CuAuSn [I4/mmm], uniaxial strain ε = +1.5% along [110] by GGA-PBEsol → min. optical phonon freq. at Γ (imag. as negative) 33.03 cm-1
C₄H₅N₃O₅ [P-1] by PET-OMAD-S+D3(BJ) (machine-learned potential) → min. optical phonon freq. at Γ (imag. as negative) 73.54 cm-1
cubic perovskite BaMoO₃ [Pm-3m], uniaxial strain ε = -3% along [111] by HSE06 → min. optical phonon freq. at Γ (imag. as negative) 138.9 cm-1
La2NiCu [Amm2] by GGA-PBEsol → min. optical phonon freq. at Γ (imag. as negative) 70.56 cm-1
CsRbLi₂Se₂ [P4mm] by GGA-PBEsol → min. optical phonon freq. at Γ (imag. as negative) 60.55 cm-1, one-third of the trace of the high-frequency dielectric tensor 4.399, mean long-wavelength refractive index 2.097, optical anisotropy Δn (ne − no) -0.065
ordered GaTe₀.₂₅S₀.₇₅ [P3m1], -1.5% (0001) biaxial strain by PET-MAD-S 1.6+D3(BJ) (machine-learned potential) → min. optical phonon freq. at Γ (imag. as negative) 21.85 cm-1
Rh₂NiAl₄ [R-3m] by HSE06 → min. optical phonon freq. at Γ (imag. as negative) 116.7 cm-1
ordered Sc₀.₆₂₅Ga₀.₃₇₅N [P4mm] by PET-MAD-S 1.6 (machine-learned potential) → min. optical phonon freq. at Γ (imag. as negative) -44.28 cm-1
Fe₇Mn [Im-3m] by GGA-PBEsol → min. optical phonon freq. at Γ (imag. as negative) 179.3 cm-1
PbH₃BrClF [Pnma] by r²SCAN+D3(BJ) → min. optical phonon freq. at Γ (imag. as negative) 13.93 cm-1
C₅Sb₄ [R3c] by rVV10 → min. optical phonon freq. at Γ (imag. as negative) -341.5 cm-1
HfTiSi [P4/nmm] by MACE-MPA-0 (machine-learned potential) → min. optical phonon freq. at Γ (imag. as negative) 97.78 cm-1